First-principles data

VMoO5 in Cm, at 600 K / r²SCAN+U / median velocity of phonons carrying heat along the best-conducting direction 3.5 km/s / median heat-carrier lifetime in the most thermally conductive direction 2.4 ps
YSiTe₃ in P3̄1m, no. 162, 600 K / r²SCAN+rVV10 / median group speed of heat-carrying modes in the direction of poorest heat conduction 1.1 km/s / median τ of heat-carrying phonons along the direction of lowest κ 26 ps
Sm₃Cu₃Sb₄ in I4̄3d, no. 220, 300 K / r2SCAN / median phonon group velocity (heat-carrying modes) 2.3 km/s
MnPO₄ in C2/c, no. 15, 600 K / r²SCAN+U / median velocity of phonons carrying heat along the best-conducting direction 3.5 km/s / median heat-carrier lifetime in the most thermally conductive direction 4.0 ps
Y2Mo4O15 in P21/c, at 300 K / r2SCAN / median phonon group velocity (heat-carrying modes) 2.1 km/s
SiSe in Cmc21, at 300 K / r²SCAN+rVV10 / median velocity of phonons carrying heat along the best-conducting direction 3.0 km/s / median heat-carrier lifetime in the most thermally conductive direction 13 ps
dolomite-type BaSn(BO₃)₂, 300 K / r2SCAN / median group speed of heat-carrying modes in the direction of poorest heat conduction 1.7 km/s / median τ of heat-carrying phonons along the direction of lowest κ 11 ps
SrAlGeF in P4/nmm, no. 129, 300 K / r2SCAN / median group speed of heat-carrying modes in the direction of poorest heat conduction 1.9 km/s / median τ of heat-carrying phonons along the direction of lowest κ 27 ps
RbFeS2 in C2/c, at 300 K / r²SCAN+rVV10 / median group speed of heat-carrying modes in the direction of poorest heat conduction 1.4 km/s / median τ of heat-carrying phonons along the direction of lowest κ 6.5 ps
WO(P₂O₇) in C2/m, no. 12, 300 K / r²SCAN+rVV10 / median velocity of phonons carrying heat along the best-conducting direction 2.6 km/s / median heat-carrier lifetime in the most thermally conductive direction 7.7 ps
Ca₂CuO₂Cl₂ in I4/mmm, no. 139, 300 K / r2SCAN / median velocity of phonons carrying heat along the best-conducting direction 2.8 km/s / median heat-carrier lifetime in the most thermally conductive direction 1.8 ps
ThPo2Br2 in C2/m, at 300 K / r²SCAN+rVV10 / median group speed of heat-carrying modes in the direction of poorest heat conduction 0.72 km/s / median τ of heat-carrying phonons along the direction of lowest κ 12 ps
Y₃ONS₂ in C2/m, no. 12, 300 K / r2SCAN / median group speed of heat-carrying modes in the direction of poorest heat conduction 2.1 km/s / median τ of heat-carrying phonons along the direction of lowest κ 21 ps
olivine-type Mg₂SiS₄, 300 K / r2SCAN / median velocity of phonons carrying heat along the best-conducting direction 2.6 km/s / median heat-carrier lifetime in the most thermally conductive direction 7.1 ps
Cu₂SO₄ in C2/c, no. 15, 300 K / r2SCAN / median phonon group velocity (heat-carrying modes) 1.8 km/s
GdBi2O4Br in P4/mmm, at 600 K / r2SCAN / median velocity of phonons carrying heat along the best-conducting direction 1.9 km/s / median heat-carrier lifetime in the most thermally conductive direction 6.5 ps
ordered AuSe₀.₅S₀.₅ in Cm, no. 8, 600 K / r²SCAN+rVV10 / median group speed of heat-carrying modes in the direction of poorest heat conduction 0.69 km/s / median τ of heat-carrying phonons along the direction of lowest κ 16 ps
CsUO₃Cl in P2₁/m, no. 11, 300 K / r2SCAN / median group speed of heat-carrying modes in the direction of poorest heat conduction 0.99 km/s / median τ of heat-carrying phonons along the direction of lowest κ 11 ps
MgGa₂Se₄ in R3̄m, no. 166, 300 K / r²SCAN+rVV10 / median group speed of heat-carrying modes in the direction of poorest heat conduction 1.6 km/s / median τ of heat-carrying phonons along the direction of lowest κ 110 ps
NaEr(SO₄)₂ in P2₁/m, no. 11, 300 K / r2SCAN / median group speed of heat-carrying modes in the direction of poorest heat conduction 1.4 km/s / median τ of heat-carrying phonons along the direction of lowest κ 11 ps
BaCu₃O₄ in Cmmm, no. 65, 600 K / r2SCAN / median velocity of phonons carrying heat along the best-conducting direction 2.5 km/s / median heat-carrier lifetime in the most thermally conductive direction 0.91 ps
SnTeSe in C2/m, no. 12, 300 K / r²SCAN+rVV10 / median velocity of phonons carrying heat along the best-conducting direction 1.6 km/s / median heat-carrier lifetime in the most thermally conductive direction 8.2 ps
Na₃Mg(CO₃)₂Cl in Fd3̄, no. 203, 300 K / r2SCAN / median phonon group velocity (heat-carrying modes) 2.9 km/s / κ-weighted median phonon relaxation time 3.5 ps
BaNiO2 in Cmcm, at 600 K / r²SCAN+U / median velocity of phonons carrying heat along the best-conducting direction 3.6 km/s / median heat-carrier lifetime in the most thermally conductive direction 1.0 ps
Ca₂BrClF₂ in P4mm, no. 99, 600 K / r²SCAN+rVV10 / median group speed of heat-carrying modes in the direction of poorest heat conduction 1.6 km/s / median τ of heat-carrying phonons along the direction of lowest κ 2.1 ps
Ba2Ca2Cu3HgO8 in P4/mmm, at 300 K / r2SCAN / median group speed of heat-carrying modes in the direction of poorest heat conduction 1.4 km/s / median τ of heat-carrying phonons along the direction of lowest κ 34 ps
Ba₂FeO₃F in P4/nmm, no. 129, 300 K / r²SCAN+U / median group speed of heat-carrying modes in the direction of poorest heat conduction 2.0 km/s / median τ of heat-carrying phonons along the direction of lowest κ 22 ps
RbCr3S3 in P63/m, at 600 K / r2SCAN / median group speed of heat-carrying modes in the direction of poorest heat conduction 1.3 km/s / median τ of heat-carrying phonons along the direction of lowest κ 7.8 ps
Nd₂Fe₂O₃Se₂ in I4/mmm, no. 139, 300 K / r2SCAN / median group speed of heat-carrying modes in the direction of poorest heat conduction 1.4 km/s / median τ of heat-carrying phonons along the direction of lowest κ 8.7 ps
alpha-VO(SO₄) in P4/n, no. 85, 600 K / r²SCAN+U+rVV10 / median velocity of phonons carrying heat along the best-conducting direction 2.9 km/s / median heat-carrier lifetime in the most thermally conductive direction 3.7 ps
BaCaZnP₂ in Cmc2₁, no. 36, 300 K / r²SCAN+rVV10 / median group speed of heat-carrying modes in the direction of poorest heat conduction 1.8 km/s / median τ of heat-carrying phonons along the direction of lowest κ 25 ps
alumotantite (AlTaO₄), 300 K / r2SCAN / median velocity of phonons carrying heat along the best-conducting direction 2.8 km/s / median heat-carrier lifetime in the most thermally conductive direction 13 ps